First-principles data

hybrid DFT (HSE06) gives NbZrCN in R3m a DOS within ~0.2 eV of EF of 0.281 states/eV per atom and a ⟨vF⟩ of 7.634 10⁵ m/s. DFT-PBEsol gives PtAl in P4/nmm a DOS within ~0.2 eV of EF of 0.276 states/eV per atom, a ⟨vF⟩ of 9.876 10⁵ m/s, an orientationally averaged unscreened plasma frequency of 7.361 eV, an intraband plasma frequency ωp (E ∥ ab) of 7.324 eV, an ωp ∥ c of 7.436 eV and an orientation-averaged ρλ product of 9.697 10⁻¹⁶ Ω m². SOGGA gives InGaBi2 in #12 (+2.4% biaxial strain in the (001) plane) a DOS within ~0.2 eV of EF of 0.433 states/eV per atom. LAK gives NbPd4 in #87 (-1% biaxial strain in the (001) plane) a DOS within ~0.2 eV of EF of 0.683 states/eV per atom.